EAM (force field) run on Fe7Ni3 [C2/m] finished: V/N = 12 Å3/atom
r2SCAN+U run on Fe2OF2 [C2/c] finished: separation of the two highest valence bands in the VBM spin channel = 0.00 eV
r2SCAN+rVV10 run on Nb3TeBr4Cl3 [P3m1] finished: B/G ratio = 1.68, longitudinal acoustic velocity = 3.05 km/s, shear wave velocity = 1.76 km/s, average speed of sound = 1.95 km/s, Debye temperature = 196 K, amorphous limit of the lattice thermal conductivity = 0.41 W m⁻¹ K⁻¹
DFT-r2SCAN run on Hf4CrZn3 [P4/mmm] (remark: metallic, and in good metals electrons carry most of the heat) finished: B/G ratio = 2.16, longitudinal acoustic velocity = 4.23 km/s, shear wave velocity = 2.26 km/s, average speed of sound = 2.53 km/s, Debye temperature = 289 K, amorphous limit of the lattice thermal conductivity = 0.72 W m⁻¹ K⁻¹
DFT-HSE06 run on Cs2PdS2 [Cmc21], substitutional Pt impurity at the Pd site, with 25% platinum finished: computed widest band gap in the vicinity of the Fermi level = 2.065 eV, computed energy of the lowest unoccupied state relative to the highest occupied state = 2.065 eV
MACE-MPA-0+D3(BJ) (machine-learned potential) run on In2GaAlAs3P [Cm], (001) in-plane biaxial strain of -2% finished: V/N = 24 Å3/atom
DFT-HSE06 run on PbRu2O6 [P-31m] finished: computed minimum direct band gap = 1.61 eV
r2SCAN+rVV10 run on cubic Ca(111)/hexagonal Ti2AlC(0001) interface finished: ideal work of separation = 2.11 J/m^2, shortest distance across the interface = 3.04 angstrom, ΔΦ (Ca relative to Ti2AlC) = -1.82 eV